1. MgY₃Zn₈ (R3m): r2SCAN meta-GGA ε′(633 nm) -15, imaginary permittivity ε″ at 633 nm 22
2. Al₃Nb₂Rh (P6₃/mmc): r2SCAN meta-GGA ε′(633 nm) 0.22, imaginary permittivity ε″ at 633 nm 20
3. Cu₃GaZr₂ (Fmmm): r2SCAN meta-GGA ε′(633 nm) -5.2, imaginary permittivity ε″ at 633 nm 21
4. Zr6In2C (P4/mmm): r2SCAN meta-GGA ε′(633 nm) 7.3, imaginary permittivity ε″ at 633 nm 22
5. Pt₅SiSn (P4/mmm): r2SCAN meta-GGA ε′(633 nm) -2.8, imaginary permittivity ε″ at 633 nm 29
6. InZn₄ (Cmcm): r2SCAN meta-GGA ε′(633 nm) -41, imaginary permittivity ε″ at 633 nm 27
7. CrFeB (Ima2): r2SCAN meta-GGA ε′(633 nm) 7.0, imaginary permittivity ε″ at 633 nm 28
8. AuC₂SiV₄ (P6̄m2): r2SCAN meta-GGA ε′(633 nm) -5.9, imaginary permittivity ε″ at 633 nm 22
9. NiPt₃ (C2/m): r2SCAN meta-GGA ε′(633 nm) -18, imaginary permittivity ε″ at 633 nm 25
10. BaAuIn2Al (I4mm): r2SCAN meta-GGA ε′(633 nm) -6.9, imaginary permittivity ε″ at 633 nm 15
11. PtZnAl4 (I41/amd): r2SCAN meta-GGA ε′(633 nm) -1.9, imaginary permittivity ε″ at 633 nm 6.5
12. SrPt4Bi (F-43m): r2SCAN meta-GGA ε′(633 nm) -5.5, imaginary permittivity ε″ at 633 nm 18
13. Y6AlTe3Se2 (C2/m): r²SCAN+rVV10 ε′(633 nm) 0.63, imaginary permittivity ε″ at 633 nm 7.6
14. ordered BaAu₂Ge₀.₅Si₁.₅ (P4̄m2): r2SCAN meta-GGA ε′(633 nm) -4.4, imaginary permittivity ε″ at 633 nm 13
15. AgAu₂Ba₂ (C2/m): r2SCAN meta-GGA ε′(633 nm) -5.2, imaginary permittivity ε″ at 633 nm 12
16. CuPd₄Ti (C2/m): r2SCAN meta-GGA ε′(633 nm) 4.7, imaginary permittivity ε″ at 633 nm 34